{"formula": "chalcopyrite CuGaS2", "sg": "I-42d", "xc": "r2SCAN", "unit cell volume (Z = 4) [Å³]": 297.4}
{"formula": "Ti3Co2Cu", "sg": "P-3m1", "xc": "SevenNet-l3i5 (machine-learned potential)", "unit cell volume [Å³]": 80.04, "number of atoms in the cell": 6}
{"formula": "H2O", "sg": "Cmc21", "xc": "PBE+D3(BJ)", "unit cell volume (Z = 8) [Å³]": 231.2}
{"formula": "Ta3Mo2", "sg": "R-3m", "xc": "rMS-RPBEl", "unit cell volume (hexagonal axes) [Å³]": 252.1, "number of atoms in the cell": 15}
{"formula": "triclinic CH2N4", "sg": "P1", "xc": "rVV10", "unit cell volume [Å³]": 71.78, "number of formula units Z": 1}
{"formula": "Hf2ZrPd4Ge2Si2", "sg": "Immm", "xc": "PBEsol", "unit cell volume (22 atoms) [Å³]": 353.2}
{"formula": "orthorhombic OsP4", "sg": "C2221", "xc": "LDA", "unit cell volume [Å³]": 306.5, "number of atoms in the cell": 20, "volume per atom [Å³]": 15.32}
{"formula": "trigonal TaNbMo2Co8", "sg": "P3m1", "xc": "r2SCAN", "remark": "doubtful", "unit cell volume [Å³]": 151.4, "number of formula units Z": 1, "volume per atom [Å³]": 12.62}
{"formula": "A15 Ta3Au", "xc": "r2SCAN", "unit cell volume (8 atoms) [Å³]": 141.4}
{"formula": "C8H6N2O2Se4", "sg": "P-1", "xc": "rVV10", "unit cell volume (Z = 1) [Å³]": 286.3}
{"formula": "rhombohedral CdCrF6", "sg": "R-3", "xc": "PBEsol", "unit cell volume (hexagonal axes, Z = 3) [Å³]": 322.0}
{"formula": "tetragonal Gd2Ru4In17", "sg": "I-42m", "xc": "PBE+U", "unit cell volume [Å³]": 1122, "number of atoms in the cell": 46}
{"formula": "orthorhombic CdSe", "sg": "Cmcm", "xc": "rev-vdW-DF2", "unit cell volume (Z = 4) [Å³]": 201.6}
{"formula": "rhombohedral FrKBr2", "sg": "R-3m", "xc": "r2SCAN", "unit cell volume (hexagonal axes, 12 atoms) [Å³]": 521.2}
{"formula": "1T-HfS2", "sg": "P-3m1", "xc": "PET-OMAD-S+D3(BJ) (machine-learned potential)", "unit cell volume [Å³]": 60.77, "number of atoms in the cell": 3, "volume per atom [Å³]": 20.25}
{"formula": "Ge7Si5", "sg": "P3m1", "xc": "r2SCAN", "unit cell volume [Å³]": 258.7, "number of atoms in the cell": 12}